Calculated properties

Crystal  Space group  Case  Theory  Remark  Result
Sn4SbTe3  I4/mmm, tetragonal  -  PBEsol with the coupling to phonons  -  γ 14.47 mJ/(mol K²)
scandium nickel zinc carbide (Sc2NiZnC)  P4/mmm, tetragonal  -  DFT (r2SCAN)  -  net magnetic moment μ 0.0 μB per atom
amorphous hafnium tantalum barium oxide (Hf0.56Ta0.34Ba0.1O2.07)  -  -  r2SCAN+rVV10  a learned potential made the glass; this method failed its lab check; its conductivities tend to be low  κ at 300 K in the Allen-Feldman model 0.728 W m⁻¹ K⁻¹; thermal diffusivity coefficient at 300 K 0.308 mm²/s
calcium tin telluride (CaSn5Te6)  C2/m, monoclinic  -  r2SCAN+rVV10  -  phonon contribution to the Helmholtz free energy (T = 50 K) 14 meV/atom; phonon contribution to the Helmholtz free energy (T = 200 K) -30 meV/atom; phonon contribution to the Helmholtz free energy (T = 298 K) -76 meV/atom; phonon contribution to the Helmholtz free energy (T = 600 K) -262 meV/atom; phonon contribution to the Helmholtz free energy (T = 1000 K) -569 meV/atom
PbSe(110)/GaSb(110) stack  -  -  r2SCAN+rVV10  -  work of separation 0.917 J m-2; shortest film–substrate distance 2.50 Å; interface dipole potential step ΔV -0.484 eV
γ-Zn3(PO4)2  -  -  DFT (r2SCAN)  -  mean Zn Bader volume 10.0 Å3; mean P Bader volume 2.8 Å3; mean O Bader volume 15.1 Å3
sodium copper bromide (Na4CuBr5)  R3m, rhombohedral  -  DFT (LDA)  -  V/N 29 Å³/atom
MgO  Fm-3m  Ga on Mg's site next to interstitial H  PBE0  -  association energy for Ga_Mg[+1] + H_i[+1] -> (Ga_Mg-H_i)[+2] (positive if bound) -0.34 eV; association energy for Ga_Mg[+1] + H_i[-1] -> (Ga_Mg-H_i)[0] (positive if bound) 1.13 eV; association energy for Ga_Mg[-1] + H_i[-1] -> (Ga_Mg-H_i)[-2] (positive if bound) 0.03 eV
PdSb2F12  P-1, triclinic  -  r2SCAN+rVV10  -  hole mass along an axis tilted 6° from [1−10] 8.0 m₀
uranium tantalum sulfide (U2TaS6)  P21/c, monoclinic  -  DFT (r2SCAN)  -  magnitude of the U spin magnetic moment with spin-orbit coupling 1.96 μB
calcium nickel oxide (CaNiO3)  P63/mmc, hexagonal  -  r2SCAN+U  -  conduction-band density-of-states effective mass 4.7 m₀; N_c at 300 K 2.5e+20 per cm³; energy difference between the first and second conduction bands 0.00 eV; hole effective mass 1.5 m₀; hole DOS effective mass 1.6 m₀; N_V (300 K) 5.2e+19 per cm³
ordered GeSe0.75S0.25  P-1, triclinic  vanadium replacing Ge, 2i site, fractional coordinates 0.24, 0.62, 0.62, growth regime where this defect forms most readily  r2SCAN+rVV10 with HSE06 band edges  -  E_form (E_F at midgap) 1.41 eV
Y3P2Se  Immm, orthorhombic  -  DFT (r2SCAN)  -  Y 4d PDOS at E_F (states/eV/Y atom) 0.41; P 3p PDOS at E_F (states/eV/P atom) 0.069; Se 4p PDOS at E_F (states/eV/Se atom) 0.058
Cu3In2(PO4)4  P21/c, monoclinic  -  DFT (r2SCAN)  -  splitting between the top valence band and the next same-spin band 0.01 eV
Si6C5Ge  Pm, monoclinic  -  DFT (LDA)  -  average DOS within approximately ±0.4 eV of the Fermi level 0.086 states/eV per atom
Li2O  Pnma  +1.5% uniaxial strain along [001]  r2SCAN-L  doubtful: the differences between the cells may be largely numerical noise or rounding  electron band mass 0.81 m₀